DFT results

r2SCAN+U+rVV10 run on Cu2SbBr6 in C2/m, monoclinic finished: volume = 29.0 Å³/atom